calcium tin iridium oxide (CaSnIrO₆) [No. 163] was studied in r2SCAN, where its heat capacity Cv at 50 K equals 26.1 J/(mol K), its heat capacity Cv at 100 K equals 68.4 J/(mol K), its heat capacity Cv at 200 K equals 132.3 J/(mol K), its heat capacity Cv at 298 K equals 169.2 J/(mol K), its heat capacity Cv at 600 K equals 207.0 J/(mol K) and its heat capacity Cv at 1000 K equals 217.8 J/(mol K).

CsVO3 [Pbcm] was studied in r2SCAN, where its heat capacity Cv at 50 K equals 36.5 J/(mol K), its heat capacity Cv at 100 K equals 59.0 J/(mol K), its heat capacity Cv at 200 K equals 83.0 J/(mol K), its heat capacity Cv at 298 K equals 96.5 J/(mol K), its heat capacity Cv at 600 K equals 114.0 J/(mol K) and its heat capacity Cv at 1000 K equals 120.5 J/(mol K).

Within r2SCAN, KUO₃I [No. 11] is found to have a heat capacity Cv at 50 K of 50.4 J/(mol K), a heat capacity Cv at 100 K of 83.4 J/(mol K), a heat capacity Cv at 200 K of 113.4 J/(mol K), a heat capacity Cv at 298 K of 127.2 J/(mol K), a heat capacity Cv at 600 K of 142.2 J/(mol K) and a heat capacity Cv at 1000 K of 147.0 J/(mol K).

CaNi₂TeO₆ [No. 146] was studied in r²SCAN+U, where its heat capacity Cv at 50 K equals 20 J/(mol K), its heat capacity Cv at 100 K equals 70 J/(mol K), its heat capacity Cv at 200 K equals 148 J/(mol K), its heat capacity Cv at 298 K equals 189 J/(mol K), its heat capacity Cv at 600 K equals 231 J/(mol K) and its heat capacity Cv at 1000 K equals 242 J/(mol K).

niobium aluminum carbide (Nb₃Al₂C) [No. 213] was studied in r2SCAN, where its heat capacity Cv at 50 K equals 15.0 J/(mol K), its heat capacity Cv at 100 K equals 57.6 J/(mol K), its heat capacity Cv at 200 K equals 105.6 J/(mol K), its heat capacity Cv at 298 K equals 124.8 J/(mol K), its heat capacity Cv at 600 K equals 142.2 J/(mol K) and its heat capacity Cv at 1000 K equals 147.0 J/(mol K).

LiCrP₂O₇ (lithium chromium diphosphate) [No. 4] was studied in r²SCAN+U, where its heat capacity Cv at 50 K equals 16 J/(mol K), its heat capacity Cv at 100 K equals 57 J/(mol K), its heat capacity Cv at 200 K equals 128 J/(mol K), its heat capacity Cv at 298 K equals 173 J/(mol K), its heat capacity Cv at 600 K equals 234 J/(mol K) and its heat capacity Cv at 1000 K equals 257 J/(mol K).

Ga4SnSb2Te [I-42m] was studied in r²SCAN+rVV10, where its heat capacity Cv at 50 K equals 77.6 J/(mol K), its heat capacity Cv at 100 K equals 140.0 J/(mol K), its heat capacity Cv at 200 K equals 180.8 J/(mol K), its heat capacity Cv at 298 K equals 190.4 J/(mol K), its heat capacity Cv at 600 K equals 197.6 J/(mol K) and its heat capacity Cv at 1000 K equals 198.4 J/(mol K).

La3CuSiS7 [P63] was studied in r2SCAN, where its heat capacity Cv at 50 K equals 72 J/(mol K), its heat capacity Cv at 100 K equals 162 J/(mol K), its heat capacity Cv at 200 K equals 241 J/(mol K), its heat capacity Cv at 298 K equals 269 J/(mol K), its heat capacity Cv at 600 K equals 290 J/(mol K) and its heat capacity Cv at 1000 K equals 296 J/(mol K).

NaBiO2 [C2/c] was studied in r2SCAN, where its heat capacity Cv at 50 K equals 24.8 J/(mol K), its heat capacity Cv at 100 K equals 50.0 J/(mol K), its heat capacity Cv at 200 K equals 76.4 J/(mol K), its heat capacity Cv at 298 K equals 86.8 J/(mol K), its heat capacity Cv at 600 K equals 96.0 J/(mol K) and its heat capacity Cv at 1000 K equals 98.4 J/(mol K).

Sr3CuPtO6 [C2/c] was studied in r2SCAN, where its heat capacity Cv at 50 K equals 43 J/(mol K), its heat capacity Cv at 100 K equals 109 J/(mol K), its heat capacity Cv at 200 K equals 188 J/(mol K), its heat capacity Cv at 298 K equals 226 J/(mol K), its heat capacity Cv at 600 K equals 260 J/(mol K) and its heat capacity Cv at 1000 K equals 270 J/(mol K).

Within r²SCAN+rVV10, Sr3TeS2 [P-3m1] is found to have a heat capacity Cv at 50 K of 54.6 J/(mol K), a heat capacity Cv at 100 K of 107.4 J/(mol K), a heat capacity Cv at 200 K of 136.8 J/(mol K), a heat capacity Cv at 298 K of 143.4 J/(mol K), a heat capacity Cv at 600 K of 148.2 J/(mol K) and a heat capacity Cv at 1000 K of 148.8 J/(mol K).

InTaO₄ (indium orthotantalate) [No. 12] was studied in r2SCAN, where its heat capacity Cv at 50 K equals 19.2 J/(mol K), its heat capacity Cv at 100 K equals 51.6 J/(mol K), its heat capacity Cv at 200 K equals 93.0 J/(mol K), its heat capacity Cv at 298 K equals 114.0 J/(mol K), its heat capacity Cv at 600 K equals 138.0 J/(mol K) and its heat capacity Cv at 1000 K equals 145.2 J/(mol K).

LiSmP₄O₁₂ [No. 15] was studied in r2SCAN, where its heat capacity Cv at 50 K equals 41 J/(mol K), its heat capacity Cv at 100 K equals 110 J/(mol K), its heat capacity Cv at 200 K equals 214 J/(mol K), its heat capacity Cv at 298 K equals 281 J/(mol K), its heat capacity Cv at 600 K equals 380 J/(mol K) and its heat capacity Cv at 1000 K equals 419 J/(mol K).

magnesium iron oxide (Mg₃FeO₄) [No. 11] was studied in r²SCAN+U, where its heat capacity Cv at 50 K equals 7.2 J/(mol K), its heat capacity Cv at 100 K equals 42.4 J/(mol K), its heat capacity Cv at 200 K equals 115.2 J/(mol K), its heat capacity Cv at 298 K equals 152.0 J/(mol K), its heat capacity Cv at 600 K equals 185.6 J/(mol K) and its heat capacity Cv at 1000 K equals 194.4 J/(mol K).

Ca₄NF₅ [No. 71] was studied in r2SCAN, where its heat capacity Cv at 50 K equals 28 J/(mol K), its heat capacity Cv at 100 K equals 101 J/(mol K), its heat capacity Cv at 200 K equals 186 J/(mol K), its heat capacity Cv at 298 K equals 217 J/(mol K), its heat capacity Cv at 600 K equals 240 J/(mol K) and its heat capacity Cv at 1000 K equals 246 J/(mol K).

Within r2SCAN, sodium zirconium fluoride (Na₅Zr₂F₁₃) [No. 12] is found to have a heat capacity Cv at 50 K of 86 J/(mol K), a heat capacity Cv at 100 K of 220 J/(mol K), a heat capacity Cv at 200 K of 370 J/(mol K), a heat capacity Cv at 298 K of 430 J/(mol K), a heat capacity Cv at 600 K of 480 J/(mol K) and a heat capacity Cv at 1000 K of 492 J/(mol K).